Calculated properties

## rhombohedral MgPt3B (R-3m, No. 166)
r²SCAN results
highest NQR line (B): 0.209 MHz

## cubic Fr2KScCl6 (Fm-3m, No. 225)
r2SCAN+rVV10 results
highest NQR line (Cl): 4.40 MHz

## Ra2CaPoO6 (Fm-3m)
r²SCAN results
highest NQR line (O): 2.00 MHz

## tetragonal Zr2FeCo (P4/mmm, No. 123)
r²SCAN results
highest NQR line (Co): 1.20 MHz

## triclinic K2Au(HF2)F4 (P-1, No. 2)
r²SCAN results
highest NQR line (H): 0.039 MHz